DFT results

Crystal, Symmetry, System, Functional, Remark, Result
Pd25Ti5Te8, No. 87, -, DFT-PBEsol, -, formation energy -0.47 eV per atom
La6SbSe2S3, No. 12, -, r²SCAN+rVV10, -, "band centre from the Fermi level (filled shells, Sb 5p) -2.37 eV; electrons per atom (filled shells, Se 4p) 4.5; band centre from the Fermi level (filled shells, Se 4p) -4.18 eV; electrons per atom (filled shells, S 3p) 4.5; band centre from the Fermi level (filled shells, S 3p) -4.69 eV"
YNaO2, No. 15, T = 300 K, DFT-r2SCAN, -, lattice thermal conductivity within one 100 nm grain (a) 3.8 W/(m K); lattice thermal conductivity within one 100 nm grain (b) 3.7 W/(m K); lattice thermal conductivity within one 100 nm grain (c) 4.5 W/(m K)
YbCr2Al20, Fd-3m, -, DFT-r2SCAN, -, colour CIELAB (L*) 86; colour CIELAB (a*) 0.00; colour CIELAB (b*) 3; colour CIELAB (C*) 3
PdRh3Ca2As4, No. 115, -, DFT-r2SCAN, -, elastic constant (C11) 154 GPa; elastic constant (C12) 86.6 GPa; elastic constant (C13) 112 GPa; elastic constant (C33) 161 GPa; elastic constant (C44) 35.2 GPa; elastic constant (C66) 5.9 GPa
MnPdAs6, C2/m, -, DFT-r2SCAN, -, formation energy -0.21 eV per atom
Zr3Am4O12, No. 2, -, r²SCAN shifted to the HSE06 gap, -, refractive index at 589 nm (at 56° from c) 2.09; refractive index at 589 nm (at 31° from a) 2.17; refractive index at 589 nm (at 31° from b) 2.25
Al2Ga4P3Sb3, No. 156, "Zn on the Ga site (site 4 of 4), substitution level 1/12", DFT (LDA), doubtful, net spin moment of the cell 0.000 μB; largest spin moment on one atom 0.000 μB
TcTi5O12, No. 113, -, DFT-r2SCAN, -, magnetic moment 0.00 μB per atom
Zn2CaP2, No. 164, n-type conduction, r²SCAN + spin-orbit coupling, "The undoped crystal's own electrons and holes change the coefficient by 10 μV/K or more up to 10¹⁸ per cm³ at 900 K, and the second set's often at heavier doping and lower temperature too. Those values hang on the gap, and on giving electrons and holes the same relaxation time. r2SCAN usually makes a gap too narrow. HSE06 gives these bands a gap of 1.51 eV", Seebeck coefficient at 600 K (doping 1e+18 per cm³) -615 μV/K; Seebeck coefficient at 600 K (doping 1e+19 per cm³) -418 μV/K; Seebeck coefficient at 600 K (doping 1e+20 per cm³) -227 μV/K; Seebeck coefficient at 600 K (doping 1e+21 per cm³) -83 μV/K
InHf3C, No. 221, -, DFT-r2SCAN, -, bulk modulus 152 GPa
stannite SnHgCu2Se4, -, "Bi on the Sn site, substitution level 1/5", r²SCAN+SOC, doubtful: it includes the strain energy of another functional's geometry, substitution energy 1.08 eV